r2SCAN+D4 gives Al2ZrTe4 (space group P-3m1) a cell volume V of 213.4 Å³ and a number of formula units Z of 1. r2SCAN+U+rVV10 gives Mn5VO12 (space group C2/m) a cell volume V of 378.7 Å³ and a number of atoms in the cell of 36. r2SCAN+rVV10 gives Ca2PbSnCl8 (space group P2/m) a cell volume V of 349.2 Å³ and a number of atoms in the cell of 12. CHGNet 0.3.0 (machine-learned potential) predicts that MgZnPbSnS4 (space group P2/m) has a cell volume V (8 atoms) of 169.8 Å³ and a volume per atom of 21.22 Å³. PBEsol predicts that CsGeSbI6 (space group P-31c) has a cell volume V of 871.1 Å³ and a number of atoms in the cell of 18. PBEsol predicts that TiSnPt2S7Te (space group Cm) has a cell volume V (Z = 2) of 508.7 Å³ and a volume per atom of 21.20 Å³. r2SCAN+rVV10 gives PbGa2I6 (space group R3) a cell volume V (hexagonal axes, Z = 3) of 1092 Å³ and a volume per atom of 40.44 Å³. r2SCAN gives Rh6Sn4B (space group P6_3/mmc) a cell volume V (22 atoms) of 376.0 Å³ and a volume per atom of 17.09 Å³. r2SCAN gives Cu2Zn2Ga (space group C2/m) a cell volume V (10 atoms) of 130.5 Å³ and a volume per atom of 13.05 Å³. rVV10+SOC gives SiGe (space group P3m1) a cell volume V of 222.4 Å³ and a number of formula units Z of 5. rev-vdW-DF2 predicts that MoPt3S8 (space group C2/m) has a cell volume V of 443.1 Å³ and a number of formula units Z of 2. r2SCAN gives SrInAlF6 (space group P312) a cell volume V (Z = 1) of 159.1 Å³. r2SCAN gives HfPd8Al2 (space group Immm) a cell volume V of 339.0 Å³, a number of formula units Z of 2 and a volume per atom of 15.41 Å³. r2SCAN predicts that CsHfReO6 (space group Imma) has a cell volume V of 582.8 Å³ and a number of atoms in the cell of 36. PBEsol gives In2ScAlO6 (space group R3) a cell volume V (hexagonal axes, 30 atoms) of 340.0 Å³ and a volume per atom of 11.33 Å³. WC gives lithium zirconium oxide (space group Cmmm) a cell volume V of 128.9 Å³, a number of atoms in the cell of 12 and a volume per atom of 10.74 Å³.